Calculated properties

Task: estimate the r²SCAN result for IrGe2 [Pnnm].
Answer: elastic tensor component C44 46.0 GPa, elastic tensor component C55 120 GPa and elastic tensor component C66 91.4 GPa

Task: estimate the r²SCAN result for Ag₆(TeO₆)(O₂) [R-3].
Answer: elastic tensor component C11 55.4 GPa, elastic tensor component C12 35.5 GPa, elastic tensor component C13 42.2 GPa, elastic tensor component C33 72.4 GPa, elastic tensor component C44 16.5 GPa and elastic tensor component C14 5.4 GPa

Task: estimate the r²SCAN result for Zn₂GaSbO₆ [R3].
Answer: elastic tensor component C11 358 GPa, elastic tensor component C12 168 GPa, elastic tensor component C13 127 GPa, elastic tensor component C33 297 GPa, elastic tensor component C44 76.5 GPa and elastic tensor component C14 8.7 GPa

Task: estimate the r2SCAN+rVV10 result for SrBiAuSe3 [P21/m].
Answer: elastic tensor component C46 -5.7 GPa

Task: estimate the r²SCAN result for Li₅Sn₂ [R-3m].
Answer: elastic tensor component C11 79.5 GPa, elastic tensor component C12 12.8 GPa, elastic tensor component C13 -3.7 GPa, elastic tensor component C33 116 GPa, elastic tensor component C44 19.0 GPa and elastic tensor component C14 13.5 GPa

Task: estimate the r2SCAN+U result for Ca3Mn2Si3O12 [I41/a].
Answer: elastic tensor component C11 240 GPa, elastic tensor component C12 117 GPa, elastic tensor component C13 98.3 GPa, elastic tensor component C33 235 GPa, elastic tensor component C44 56.2 GPa and elastic tensor component C66 75.3 GPa

Q: What does r²SCAN give for TaCoIr₂ [P4/mmm]?
A: The elastic tensor component C11 is 401 GPa, the elastic tensor component C12 is 184 GPa, the elastic tensor component C13 is 223 GPa, the elastic tensor component C33 is 471 GPa, the elastic tensor component C44 is 198 GPa and the elastic tensor component C66 is 231 GPa.

Q: What does r2SCAN+rVV10 give for C₁₈H₈B₂N₄S₄ [P-1]?
A: The elastic tensor component C11 is 20.0 GPa, the elastic tensor component C12 is 11.2 GPa, the elastic tensor component C13 is 5.4 GPa, the elastic tensor component C22 is 35.0 GPa, the elastic tensor component C23 is 11.4 GPa and the elastic tensor component C33 is 22.3 GPa.

Task: estimate the r²SCAN result for TaNb₅Ru₂ [I4/mmm].
Answer: elastic tensor component C11 390 GPa, elastic tensor component C12 132 GPa, elastic tensor component C13 137 GPa, elastic tensor component C33 385 GPa, elastic tensor component C44 65.9 GPa and elastic tensor component C66 60.8 GPa

Task: estimate the r²SCAN result for Ni₄Rh₃B₄ [Immm].
Answer: elastic tensor component C44 40.7 GPa, elastic tensor component C55 34.0 GPa and elastic tensor component C66 130 GPa

Q: What does r2SCAN+rVV10 give for GeOF2 [Pnna]?
A: The elastic tensor component C44 is 8.3 GPa, the elastic tensor component C55 is 11.2 GPa and the elastic tensor component C66 is 9.4 GPa.

Q: What does r2SCAN+U give for Cr₂Ti₅O₁₃ [P-1]?
A: The elastic tensor component C44 is 101 GPa, the elastic tensor component C55 is 135 GPa, the elastic tensor component C66 is 122 GPa, the elastic tensor component C14 is 16.2 GPa, the elastic tensor component C15 is -25.7 GPa and the elastic tensor component C16 is 41.1 GPa.

Task: estimate the r2SCAN+rVV10 result for Ag₂AuAsTe₄ [P2/m].
Answer: elastic tensor component C44 28.3 GPa, elastic tensor component C55 28.9 GPa, elastic tensor component C66 26.2 GPa, elastic tensor component C15 -2.0 GPa, elastic tensor component C25 16.8 GPa and elastic tensor component C35 5.8 GPa

Q: What does r2SCAN+U give for KCoAsO4 [R-3]?
A: The elastic tensor component C15 is 1.4 GPa.

Q: What does r²SCAN give for MgTi2CoIr2Al2 [P-4m2]?
A: The elastic tensor component C11 is 328 GPa, the elastic tensor component C12 is 76.3 GPa, the elastic tensor component C13 is 138 GPa, the elastic tensor component C33 is 236 GPa, the elastic tensor component C44 is 134 GPa and the elastic tensor component C66 is 54.8 GPa.

Q: What does r²SCAN give for BaTb₂PdO₅ [P4/mbm]?
A: The elastic tensor component C11 is 222 GPa, the elastic tensor component C12 is 121 GPa, the elastic tensor component C13 is 88.7 GPa, the elastic tensor component C33 is 295 GPa, the elastic tensor component C44 is 64.9 GPa and the elastic tensor component C66 is 83.1 GPa.

Q: What does r2SCAN+rVV10 give for SrAuCrTe3 [P21/m]?
A: The elastic tensor component C11 is 47.6 GPa, the elastic tensor component C12 is 28.1 GPa, the elastic tensor component C13 is 36.1 GPa, the elastic tensor component C22 is 92.4 GPa, the elastic tensor component C23 is 31.2 GPa and the elastic tensor component C33 is 73.2 GPa.

Task: estimate the r²SCAN result for LaYNi₂ [Pmc2₁].
Answer: elastic tensor component C11 95.7 GPa, elastic tensor component C12 69.8 GPa, elastic tensor component C13 62.1 GPa, elastic tensor component C22 92.1 GPa, elastic tensor component C23 49.8 GPa and elastic tensor component C33 86.1 GPa

Task: estimate the r²SCAN result for Ni₂RhS₄ [P-1].
Answer: elastic tensor component C45 -3.9 GPa, elastic tensor component C46 3.6 GPa and elastic tensor component C56 -3.3 GPa

Q: What does r²SCAN give for Cu₃Ti₃S₈ [R-3m]?
A: The elastic tensor component C11 is 153 GPa, the elastic tensor component C12 is 68.2 GPa, the elastic tensor component C13 is 65.0 GPa, the elastic tensor component C33 is 156 GPa, the elastic tensor component C44 is 16.6 GPa and the elastic tensor component C14 is 8.7 GPa.

Task: estimate the r2SCAN+U result for CaYMo₂O₈ [I-4].
Answer: elastic tensor component C16 28.8 GPa

Task: estimate the r2SCAN+rVV10 result for C₁₄H₁₁ErN₂O₁₁ [P-1].
Answer: elastic tensor component C45 0.9 GPa, elastic tensor component C46 0.7 GPa and elastic tensor component C56 -6.5 GPa

Q: What does r²SCAN give for Ta₆NbRh [Amm2]?
A: The elastic tensor component C11 is 313 GPa, the elastic tensor component C12 is 169 GPa, the elastic tensor component C13 is 163 GPa, the elastic tensor component C22 is 321 GPa, the elastic tensor component C23 is 154 GPa and the elastic tensor component C33 is 316 GPa.

Task: estimate the r²SCAN result for Hf₃SnO₈ [P2].
Answer: elastic tensor component C44 64.2 GPa, elastic tensor component C55 109 GPa, elastic tensor component C66 110 GPa, elastic tensor component C15 -2.4 GPa, elastic tensor component C25 -13.7 GPa and elastic tensor component C35 -3.8 GPa

Task: estimate the r²SCAN result for Al₂CO [R-3m].
Answer: elastic tensor component C11 406 GPa, elastic tensor component C12 126 GPa, elastic tensor component C13 84.1 GPa, elastic tensor component C33 432 GPa, elastic tensor component C44 117 GPa and elastic tensor component C14 3.1 GPa

Q: What does r2SCAN+U give for BaCrF₇ [P2₁/c]?
A: The elastic tensor component C11 is 55.5 GPa, the elastic tensor component C12 is 25.7 GPa, the elastic tensor component C13 is 30.2 GPa, the elastic tensor component C22 is 53.5 GPa, the elastic tensor component C23 is 23.7 GPa and the elastic tensor component C33 is 48.0 GPa.

Q: What does r2SCAN+U give for MgFeCr4O8 [Cm]?
A: The elastic tensor component C11 is 293 GPa, the elastic tensor component C12 is 138 GPa, the elastic tensor component C13 is 130 GPa, the elastic tensor component C22 is 310 GPa, the elastic tensor component C23 is 128 GPa and the elastic tensor component C33 is 319 GPa.

Task: estimate the r2SCAN+rVV10 result for PtC₄O₂N₂H₁₀Cl₂ [P-1].
Answer: elastic tensor component C11 17.4 GPa, elastic tensor component C12 12.5 GPa, elastic tensor component C13 8.5 GPa, elastic tensor component C22 24.3 GPa, elastic tensor component C23 13.6 GPa and elastic tensor component C33 32.6 GPa

Task: estimate the r²SCAN result for Sc₂NiSi [P2₁/m].
Answer: elastic tensor component C11 185 GPa, elastic tensor component C12 72.5 GPa, elastic tensor component C13 51.0 GPa, elastic tensor component C22 181 GPa, elastic tensor component C23 90.5 GPa and elastic tensor component C33 131 GPa

Task: estimate the r²SCAN result for Sc9MgIn2 [P4/mmm].
Answer: elastic tensor component C11 97.2 GPa, elastic tensor component C12 42.9 GPa, elastic tensor component C13 41.4 GPa, elastic tensor component C33 100 GPa, elastic tensor component C44 49.1 GPa and elastic tensor component C66 51.3 GPa

Task: estimate the r²SCAN result for BaLaNi₂ [Amm2].
Answer: elastic tensor component C44 12.5 GPa, elastic tensor component C55 12.4 GPa and elastic tensor component C66 9.7 GPa

Q: What does r²SCAN give for MnPt₄ [I4/m]?
A: The elastic tensor component C11 is 309 GPa, the elastic tensor component C12 is 173 GPa, the elastic tensor component C13 is 197 GPa, the elastic tensor component C33 is 294 GPa, the elastic tensor component C44 is 101 GPa and the elastic tensor component C66 is 69.5 GPa.